First-principles data

Q: What does MACE-MPA-0 (machine-learned potential) give for Mn4Fe4Co (I4/mmm)?
A: The cell volume is 208.8 Å³, the number of atoms in the cell is 18 and the volume per atom is 11.60 Å³.